Calculated properties

* MoReTe₄ (Pmmn): r2SCAN+rVV10 unit-cell volume (12 atoms) 312.1 Å³
* InGa₃As₃N (Pm): PBEsol cell volume V 164.5 Å³, number of atoms in the cell 8
* Cu₂Al₃ (P3̄m1): optPBE-vdW unit cell volume 75.75 Å³, number of atoms in the cell 5
* Y₆Si₂C (P2₁/c): r²SCAN cell volume (18 atoms) 451.8 Å³
* KCrO₂ (R3m): PBE unit cell volume (hexagonal axes) 295.7 Å³, number of formula units Z 6
* Sc₂In₂P₃F₃ (C2): PBEsol unit cell volume (Z = 2) 398.5 Å³
* Rb2TlMoCl6 (P21/m): r2SCAN+U+rVV10 unit cell volume (Z = 2) 608.8 Å³
* Pd3CuNi2In6 (R-3): SevenNet-l3i5 (machine-learned potential) conventional cell volume (hexagonal axes, Z = 3) 704.8 Å³
* C18H14O2Se2 (P-1): rVV10 unit-cell volume (Z = 1) 382.7 Å³
* AgAlSe₂ (P4₂/m): r2SCAN0 cell volume V (8 atoms) 243.3 Å³, volume per atom 30.41 Å³
* CdZn2Se3 (P31m): HSE06 unit-cell volume 300.2 Å³, number of atoms in the cell 12
* ZrSi3CGe3 (Pmm2): HSEsol conventional cell volume 153.9 Å³, number of atoms in the cell 8
* rock-salt LuSe (Fm3̄m): PBEsol volume of the unit cell 171.0 Å³, number of formula units Z 4, volume per atom 21.38 Å³
* CoRhAgCu (P1): MACE-MPA-0 (machine-learned potential) volume of the unit cell (8 atoms) 111.8 Å³
* InCrSe3 (R3m): r2SCAN+rVV10 unit-cell volume (hexagonal axes) 367.0 Å³, number of atoms in the cell 15
* CsInSiF₆ (F4̄3m): r²SCAN cell volume V (36 atoms) 655.6 Å³